formula, theory, remark, result
57.9HfO2–16.4Al2O3–9.4La2O3–16.4ZrO2 glass (mol%), r2SCAN+rVV10, a learned potential made the glass, mean Born charge (Al) 2.96 e; mean Born charge (Hf) 4.84 e; mean Born charge (La) 4.22 e; mean Born charge (O) -2.38 e; mean Born charge (Zr) 4.94 e
75SnO2–16.2In2O3–8.8Ga2O3 glass (mol%), r2SCAN+rVV10, a learned potential made the glass, mean Born charge (Ga) 3.06 e; mean Born charge (In) 3.37 e; mean Born charge (O) -2.10 e; mean Born charge (Sn) 4.08 e